First-principles data

- ZrIrCo4 (space group F-43m, cubic): PET-OMat-S (machine-learned potential) unit-cell volume 311.9 Å³, number of atoms in the cell 24, volume per atom 13.00 Å³
- Ta2MoLi (space group Fm-3m): GGA-PBEsol unit cell volume 254.3 Å³, number of formula units Z 4
- LuAgOSe (space group P4/nmm): r2SCAN+D4 cell volume V (8 atoms) 139.8 Å³
- CaCoPdGe2 (space group I-4m2): r²SCAN conventional cell volume (10 atoms) 176.0 Å³
- HfO2 (space group C2/m): GGA-PBEsol unit cell volume 342.2 Å³, number of formula units Z 8
- LaScNi2Sn2 (space group P-3m1, trigonal): rev-vdW-DF2 unit-cell volume (Z = 1) 124.4 Å³, volume per atom 20.73 Å³
- CdHgSTe (space group R3m, rhombohedral): GGA-PBEsol cell volume V (hexagonal axes, 12 atoms) 354.5 Å³
- SrPb2V6O18 (space group R3m, rhombohedral): PBE+U unit cell volume (hexagonal axes) 1124 Å³, number of atoms in the cell 81
- Sr2CuO2Cl (space group R-3m, rhombohedral): r²SCAN cell volume V (hexagonal axes) 382.1 Å³, number of atoms in the cell 18, volume per atom 21.23 Å³
- LaFe12 (space group I4/mmm, tetragonal): r²SCAN volume of the unit cell 355.4 Å³, number of atoms in the cell 26
- Sc2HfSe4 (space group Cmmm, orthorhombic): r²SCAN volume of the conventional unit cell (Z = 2) 314.9 Å³
- Al3B8 (space group Fmmm, orthorhombic): GGA-PBEsol volume of the unit cell (44 atoms) 388.5 Å³
- Ir2RhPt (space group Pmm2, orthorhombic): PET-OMat-S (machine-learned potential) unit-cell volume (Z = 1) 58.57 Å³
- Co5Cu3 (space group Fmm2): GGA-PBEsol unit cell volume (Z = 4) 344.0 Å³, volume per atom 10.75 Å³
- Cs3SO4H (space group P-43m, cubic): GGA-PBEsol unit-cell volume 207.9 Å³, number of formula units Z 1
- Ni4Cu20Be22PbSn (space group Amm2): r²SCAN unit cell volume 1009 Å³, number of formula units Z 2
- GaAl2BN4 (space group I-4, tetragonal): r²SCAN unit cell volume (Z = 2) 150.0 Å³, volume per atom 9.377 Å³
- Mg3RuO5 (space group C2/m, monoclinic): r²SCAN volume of the unit cell 1515 Å³, number of formula units Z 16
- Zr2TaVN4 (space group P3m1): MS-B86bl unit-cell volume (8 atoms) 86.77 Å³
- Co2Pd2Ni (space group R3m, rhombohedral): GGA-PBEsol volume of the unit cell (hexagonal axes, Z = 3) 184.2 Å³
- HfSn3S8 (space group R-3m, rhombohedral): BLYP conventional cell volume (hexagonal axes, Z = 3) 956.6 Å³, volume per atom 26.57 Å³
- Nb3Mn4Al (space group P4/mmm, tetragonal): r²SCAN conventional cell volume (Z = 1) 117.9 Å³
- lanthanum copper oxyselenide (space group P4/nmm, tetragonal): GGA-PBE unit cell volume 146.9 Å³, number of atoms in the cell 8, volume per atom 18.36 Å³
- LiYbW2O8 (space group P2/c): r2SCAN+D4 unit-cell volume (24 atoms) 283.9 Å³